Computed values

compound	space group	observed	functional	result
Gd₆O₁₂Te	R3̄, #148	-	DFT (r2SCAN)	largest atomic moment 6.83 μB; magnetisation 0.00 T; lead of parallel spins over the best other order -5 meV per magnetic atom
rock-salt LaP	Fm-3m	bulk modulus = 67 GPa	PET-OMAD-S (machine-learned potential)	bulk modulus 68 GPa
B₂BeCaO₅	P2₁/c, #14	-	DFT (r2SCAN)	energy above competing phases -2 meV/atom
C₂NiY₂	I4/mmm, #139	-	DFT (r2SCAN)	largest atomic moment 0.77 μB; magnetisation 0.00 T; size of the spin polarisation at Fermi level 0.0 %; lead of parallel spins over the best other order -69 meV per magnetic atom